DFT results

Cs₃SnCl₆ in P2₁/c by r2SCAN+rVV10 → energy above hull 99 meV/atom, cohesive energy 3.25 eV/atom, density 3.31 g/cm³, formation energy with spin-orbit coupling -1.879 eV/atom
KBa₂AcS₄ in P2/m by r2SCAN+rVV10 → energy above hull 42 meV/atom, cohesive energy 4.97 eV/atom, density 4.45 g/cm³, formation energy with spin-orbit coupling -2.277 eV/atom
K3BaI4 in P63/mmc by r2SCAN+rVV10 → energy above hull 5 meV/atom, cohesive energy 3.01 eV/atom, density 3.69 g/cm³, formation energy with spin-orbit coupling -1.644 eV/atom
hilgardite-type Ca₂B₅O₉Br by r²SCAN → energy above hull 0.0 meV/atom, cohesive energy 6.45 eV/atom, density 2.95 g/cm³
CsSO₃Cl in P2₁/c by r²SCAN → energy above hull 0.0 meV/atom, cohesive energy 3.88 eV/atom, density 3.26 g/cm³
CH₂N₄ in P1 by r2SCAN+rVV10 → energy above hull 330 meV/atom, cohesive energy 4.36 eV/atom, density 1.66 g/cm³
La₂NiScO₆ in P2₁/c by r2SCAN+U → energy above hull 39 meV/atom, density 6.41 g/cm³
Bi₂MgZrO₆ in R3 by r²SCAN → energy above hull 48 meV/atom, cohesive energy 5.21 eV/atom, density 7.63 g/cm³, formation energy with spin-orbit coupling -2.219 eV/atom
Rb2ZnSi2O6 in C2221 by r²SCAN → energy above hull 0.0 meV/atom, cohesive energy 5.24 eV/atom, density 3.89 g/cm³
AgCuF3 in C2/c by r2SCAN+U → energy above hull 1 meV/atom, density 6.12 g/cm³
Mg2InWO6 in P1 by r2SCAN+U → energy above hull 60 meV/atom, density 6.59 g/cm³
TlMnNpCl6 in P-31c by r2SCAN+U+rVV10 → energy above hull 82 meV/atom, density 4.31 g/cm³, formation energy with spin-orbit coupling -1.781 eV/atom
TlNpTiCl6 in P-31c by r2SCAN+U → energy above hull 50 meV/atom, density 4.03 g/cm³
C16H28N2O4 in P-1 by r2SCAN+rVV10 → energy above hull 166 meV/atom, cohesive energy 4.44 eV/atom, density 1.30 g/cm³
Rb₂SmAcSe₄ in P2/m by r2SCAN+rVV10 (remark: 4f levels left out) → energy above hull 13 meV/atom, density 5.33 g/cm³
LiSrInO₃ in P2₁/m by r²SCAN → energy above hull 29 meV/atom, cohesive energy 4.65 eV/atom, density 5.47 g/cm³
KTlAl₂I₈ in R-3 by r2SCAN+rVV10 → energy above hull 31 meV/atom, cohesive energy 2.78 eV/atom, density 4.26 g/cm³, formation energy with spin-orbit coupling -0.889 eV/atom
CsLi₂ICl₂ in P2₁/m by r2SCAN+rVV10 → energy above hull 79 meV/atom, cohesive energy 3.29 eV/atom, density 3.18 g/cm³, formation energy with spin-orbit coupling -1.934 eV/atom
C₁₈H₁₀F₂N₂O₄ in P-1 by r2SCAN+rVV10 → energy above hull 326 meV/atom, cohesive energy 5.40 eV/atom, density 1.65 g/cm³
TlAc3O6 in Cmc21 by r²SCAN → energy above hull 0.0 meV/atom, cohesive energy 5.90 eV/atom, density 8.87 g/cm³, formation energy with spin-orbit coupling -2.926 eV/atom
Ta2Ir2GaSb in I-42d by r²SCAN → energy above hull 0.0 meV/atom, cohesive energy 6.58 eV/atom, density 13.73 g/cm³, formation energy with spin-orbit coupling -0.656 eV/atom
C₅H₆LiN₃O₃ in P2₁/c by r2SCAN+rVV10 → energy above hull 141 meV/atom, cohesive energy 4.87 eV/atom, density 1.76 g/cm³
Mg10Si3O14(OH)4 in Pnnm by r²SCAN → energy above hull 19 meV/atom, cohesive energy 5.32 eV/atom, density 3.31 g/cm³ [observed: density 3.327 g/cm³ (superhydrous phase B)]
AlGeSe in R-3m by r2SCAN+rVV10 → energy above hull 12 meV/atom, cohesive energy 4.08 eV/atom, density 4.08 g/cm³
Cr₂Ti₃Sb(PO₄)₆ in P1 by r2SCAN+U → energy above hull 91 meV/atom, density 3.38 g/cm³, formation energy with spin-orbit coupling -2.543 eV/atom
Ac₂NHTe in I-4m2 by r²SCAN → energy above hull 0.0 meV/atom, cohesive energy 4.81 eV/atom, density 8.09 g/cm³, formation energy with spin-orbit coupling -1.514 eV/atom
Rb₃CuNi₂F₉ in C2/m by r2SCAN+U → energy above hull 13 meV/atom, density 4.93 g/cm³
Ba₃CaAm₂O₉ in P-3m1 by r²SCAN → energy above hull 0.0 meV/atom, cohesive energy 5.52 eV/atom, density 7.37 g/cm³, formation energy with spin-orbit coupling -3.048 eV/atom
C₂₂H₂₈CoN₂O₁₀ in P-1 by r2SCAN+rVV10 → energy above hull 142 meV/atom, cohesive energy 4.84 eV/atom, density 1.56 g/cm³
LiLa₄RhO₈ in Cmmm by r²SCAN → energy above hull 17 meV/atom, cohesive energy 6.27 eV/atom, density 6.42 g/cm³
Tl₂TbScTe₄ in P2/m by r2SCAN+rVV10 (remark: 4f levels left out) → energy above hull 8 meV/atom, density 7.14 g/cm³, formation energy with spin-orbit coupling -1.116 eV/atom
C₁₆H₁₃BrN₄O₄S in P-1 by r2SCAN+rVV10 → energy above hull 392 meV/atom, cohesive energy 4.91 eV/atom, density 1.78 g/cm³